Computed values

When triclinic Be2Sn2P3Bi (P1, no. 1) is calculated with PET-OMat-S (machine-learned potential), the cell volume (Z = 1) is 180.2 Å³.
We ran PET-MAD-S 1.6 (machine-learned potential) on cubic B4SbAs3 (P-43m, no. 215) and found that its cell volume is 118.3 Å³ and its number of formula units Z is 1.
We ran r²SCAN+rVV10 on SrAl2HfO6 (P4/mmm) and found that its cell volume is 98.85 Å³, its number of atoms in the cell is 10 and its volume per atom is 9.885 Å³.
When monoclinic RuIr3Co (C2/m, no. 12) is calculated with SevenNet-0 (machine-learned potential), the cell volume (Z = 4) is 274.3 Å³.